DFT results

Q: What does r²SCAN give for LuTl (Pm-3m)?
A: The density is 12.33 g/cm³, the cohesive energy is 3.51 eV/atom and the states at Fermi level is 0.72 per eV per atom.

Q: What does BEEF-vdW give for Li2SrSiO4 (P3121, #152)?
A: The density is 3.43 g/cm³.

Task: estimate the r²SCAN+rVV10 result for Ge3Te2Br2 (R-3m, #166).
Answer: density 5.44 g/cm³, energy above competing phases 60 meV/atom and cohesive energy 3.10 eV/atom

Q: What does r²SCAN give for LiTcNF5 (P-1)?
A: The density is 3.17 g/cm³ and the cohesive energy is 4.39 eV/atom.

Task: estimate the r²SCAN+rVV10 result for La6MgInC2 (Fm-3m).
Answer: density 5.70 g/cm³, cohesive energy 4.81 eV/atom and states at Fermi level 1.12 per eV per atom

Q: What does r²SCAN+U give for YCrSiO5 (C2/c, #15)?
A: The density is 4.62 g/cm³ and the energy above competing phases is 43 meV/atom.

Q: What does r²SCAN+U give for Na3Mn2O5 (P-1, #2)?
A: The density is 4.13 g/cm³.

Q: What does r²SCAN+rVV10 give for Cs2KZn3As3 (P-6m2, #187)?
A: The density is 4.69 g/cm³, the energy above competing phases is 4 meV/atom and the cohesive energy is 2.43 eV/atom.

Q: What does r²SCAN give for Sc4SnCN2 (P3m1, #156)?
A: The density is 4.76 g/cm³, the energy above competing phases is 69 meV/atom, the cohesive energy is 5.96 eV/atom and the states at Fermi level is 0.17 per eV per atom.

Q: What does r²SCAN give for Na2ThAs2 (Pnma, #62)?
A: The density is 5.50 g/cm³, the energy above competing phases is 134 meV/atom and the cohesive energy is 3.69 eV/atom.

Task: estimate the GGA-PBE result for zircon-type TiSiO4 (spin polarization neglected).
Answer: density 3.90 g/cm³ and cohesive energy 6.49 eV/atom

Task: estimate the r²SCAN+D4 result for H2SO4 (P21/c, #14).
Answer: density 2.31 g/cm³ and energy above competing phases -33 meV/atom

Q: What does r²SCAN give for Li2PtF6 (P-31m)?
A: The density is 5.77 g/cm³, the energy above competing phases is 12 meV/atom and the cohesive energy is 3.91 eV/atom.
Measurements on Li2PtF6 (Na2SnF6 type, P21/c) find a density of 5.33 g/cm³ (direct density measurement).

Task: estimate the r²SCAN result for BaAlH3 (P21/m).
Answer: density 3.47 g/cm³, energy above competing phases 55 meV/atom and cohesive energy 2.97 eV/atom

Task: estimate the r²SCAN result for chalcopyrite BeSnAs2 (I-42d, #122).
Answer: density 5.18 g/cm³, energy above competing phases -73 meV/atom and cohesive energy 3.45 eV/atom

Q: What does r²SCAN+U+rVV10 give for perovskite KVF3 (Pm-3m, #221)?
A: The density is 3.50 g/cm³ and the energy above competing phases is -24 meV/atom.

Task: estimate the GGA-PBEsol result for NbTaN2 (P-3m1, #164).
Answer: density 11.80 g/cm³, mean distance to the nearest neighbour 2.212 Å, lattice constant a 2.900 Å, lattice constant c 5.832 Å and mean distance from the Nb site to its 6 nearest neighbours 2.236 Å

Task: estimate the r²SCAN result for Nb4Co8Ga3Si (Pm-3m).
Answer: density 8.70 g/cm³, energy above competing phases 15 meV/atom, cohesive energy 5.17 eV/atom and states at Fermi level 0.12 per eV per atom

Task: estimate the r²SCAN result for Cu5Cd2O8 (Immm, #71).
Answer: density 5.51 g/cm³, energy above competing phases 108 meV/atom, cohesive energy 3.72 eV/atom and states at Fermi level 0.24 per eV per atom

Task: estimate the r²SCAN+rVV10 result for K2AgCuO4 (Cmmm, #65).
Answer: density 4.50 g/cm³, energy above competing phases 7 meV/atom and cohesive energy 3.56 eV/atom

Q: What does r²SCAN+rVV10 give for VO(PO4) (C2/m, #12)?
A: The density is 3.14 g/cm³, the energy above competing phases is 44 meV/atom and the cohesive energy is 5.68 eV/atom.

Task: estimate the r²SCAN result for ZrGe2O6 (P-31m, #162).
Answer: density 5.87 g/cm³, energy above competing phases 35 meV/atom and cohesive energy 5.83 eV/atom

Task: estimate the r²SCAN result for TiNi6Al (Fm-3m, #225).
Answer: density 7.95 g/cm³, energy above competing phases 20 meV/atom, cohesive energy 4.96 eV/atom and states at Fermi level 0.52 per eV per atom

Q: What does r²SCAN+rVV10 give for CuHg2Te2I (Cmc21, #36)?
A: The density is 7.23 g/cm³, the energy above competing phases is 35 meV/atom and the cohesive energy is 2.19 eV/atom.